Calculated properties

| Formula | Symmetry | Functional | Remark | Result |
|---|---|---|---|---|
| H₂Si₂O₃ | I2₁3 | DFT-PBE | - | unit cell volume (28 atoms) 640.4 Å³; volume per atom 22.87 Å³ |
| MnNi₂AuN | P4/mmm | DFT-r2SCAN | - | unit cell volume 58.00 Å³; number of formula units Z 1 |
| NiAgIn₄ | I422 | DFT-PBE | - | volume of the conventional unit cell 252.5 Å³; number of formula units Z 2; volume per atom 21.04 Å³ |
| Zn₄STe₃ | P-43m | r2SCAN+D3(BJ) | - | unit-cell volume (8 atoms) 203.6 Å³ |
| NiSnGe | F-43m | optPBE-vdW | - | volume of the unit cell (12 atoms) 224.5 Å³ |
| LuInGa | P-6m2 | DFT-r2SCAN | - | volume of the conventional unit cell (Z = 1) 64.14 Å³; volume per atom 21.38 Å³ |
| α-TeO₂ | P4₁2₁2 | r2SCAN+U+rVV10 | - | cell volume V 174.8 Å³; number of formula units Z 4 |
| RbMnBi | P4/nmm | rev-vdW-DF2 | - | unit-cell volume 192.9 Å³; number of atoms in the cell 6; volume per atom 32.15 Å³ |
| SrCa₄MgO₆ | C2/m | DFT-PBEsol | - | unit-cell volume 323.9 Å³; number of formula units Z 2 |
| YRu₂B₂ | Fddd | DFT-r2SCAN | - | cell volume V (40 atoms) 570.4 Å³; volume per atom 14.26 Å³ |
| V₄S₇Se | R3m | DFT-r2SCAN | doubtful | unit cell volume (hexagonal axes) 662.9 Å³; number of formula units Z 3; volume per atom 18.41 Å³ |
| Au₂CdGeS₃Te | Cm | PET-OMat-S (machine-learned potential) | - | conventional cell volume (Z = 2) 417.5 Å³; volume per atom 26.09 Å³ |